benitoite-type KCaP₃O₉ was studied in DFT (r2SCAN), where its depth of the hole polaron level equals 2.31 eV and its stabilisation energy of the self-trapped hole relative to the delocalised hole equals 0.916 eV.